DFT results

We ran r2SCAN on simmonsite (Na2LiAlF6) and found that its electron Frohlich coupling is 4.59, its electron polaron binding is 287 meV, its electron polaron mass is 1.9 m_e and its mean longitudinal polar phonon is 58 meV.
We ran r2SCAN on Sr2YBiO6 in P21/c and found that its electron Frohlich coupling is 2.36, its electron polaron binding is 138 meV, its electron polaron mass is 1.0 m_e and its mean longitudinal polar phonon is 57 meV.
When RbSO2F (rubidium fluorosulfite) in P2_1/m is calculated with r2SCAN, the electron Frohlich coupling is 11.5, the hole Frohlich coupling is 13.3 and the mean longitudinal polar phonon is 29 meV.
When RhSF in P3m1 is calculated with r²SCAN+rVV10 and r²SCAN, the electron Frohlich coupling is 0.903, the electron polaron binding is 37 meV, the electron polaron mass is 1.9 m_e, the hole Frohlich coupling is 0.777, the hole polaron binding is 32 meV and the hole polaron mass is 1.3 m_e.
We ran r²SCAN+rVV10 and r²SCAN on AlTe (aluminium monotelluride) in P6_3/mmc and found that its electron Frohlich coupling is 0.292, its electron polaron binding is 10 meV, its electron polaron mass is 0.47 m_e, its hole Frohlich coupling is 0.355, its hole polaron binding is 13 meV and its hole polaron mass is 0.43 m_e.
We ran r2SCAN on MgZn2As2 in P-3m1 and found that its electron Frohlich coupling is 0.422, its electron polaron binding is 13 meV, its electron polaron mass is 0.20 m_e, its hole Frohlich coupling is 0.744, its hole polaron binding is 23 meV and its hole polaron mass is 0.93 m_e.
When KBPO4F in Cc is calculated with r2SCAN, the electron Frohlich coupling is 3.19, the electron polaron binding is 198 meV, the electron polaron mass is 1.1 m_e and the mean longitudinal polar phonon is 59 meV.
When CsCuO in Cmcm is calculated with r²SCAN+rVV10 and r²SCAN, the electron Frohlich coupling is 3.38, the electron polaron binding is 59 meV, the electron polaron mass is 1.4 m_e, the hole Frohlich coupling is 4.78, the hole polaron binding is 90 meV and the mean longitudinal polar phonon is 16 meV.
When BaZn2(PO4)2 in P21/c is calculated with r2SCAN, the electron Frohlich coupling is 3.12, the electron polaron binding is 150 meV, the electron polaron mass is 0.96 m_e, the hole Frohlich coupling is 24.1 and the mean longitudinal polar phonon is 46 meV.
When spinel Ho2CdS4 is calculated with r²SCAN+rVV10 and r²SCAN, the electron Frohlich coupling is 1.01, the electron polaron binding is 37 meV, the electron polaron mass is 0.31 m_e, the hole Frohlich coupling is 1.94, the hole polaron binding is 71 meV and the hole polaron mass is 1.6 m_e.
We ran r2SCAN on Ca2GeSiN4 in I-4 and found that its electron Frohlich coupling is 1.20, its electron polaron binding is 81 meV, its electron polaron mass is 0.46 m_e and its mean longitudinal polar phonon is 66 meV.
When BaMgBiF in P4/nmm is calculated with r²SCAN+rVV10 and r²SCAN, the electron Frohlich coupling is 1.18, the electron polaron binding is 29 meV, the electron polaron mass is 0.43 m_e and the mean longitudinal polar phonon is 24 meV.
We ran r²SCAN+rVV10 and r²SCAN on SbS2 in C2/m and found that its electron Frohlich coupling is 1.03, its electron polaron binding is 22 meV, its electron polaron mass is 0.41 m_e, its hole Frohlich coupling is 1.34, its hole polaron binding is 28 meV and its hole polaron mass is 0.68 m_e.
We ran r²SCAN+rVV10 and r²SCAN on chalcopyrite lithium selenoindate in I-42d and found that its electron Frohlich coupling is 0.708, its electron polaron binding is 21 meV, its electron polaron mass is 0.27 m_e, its hole Frohlich coupling is 1.21 and its hole polaron binding is 36 meV.
When Sr4SbPO in I4mm is calculated with r²SCAN+rVV10 and r²SCAN, the electron Frohlich coupling is 1.24, the electron polaron binding is 34 meV, the electron polaron mass is 0.36 m_e, the hole Frohlich coupling is 1.93 and the hole polaron binding is 54 meV.
When AgPdGaO4 in Imma is calculated with r2SCAN, the electron Frohlich coupling is 0.446, the electron polaron binding is 23 meV, the electron polaron mass is 0.54 m_e, the hole Frohlich coupling is 0.938, the hole polaron binding is 48 meV and the hole polaron mass is 2.7 m_e.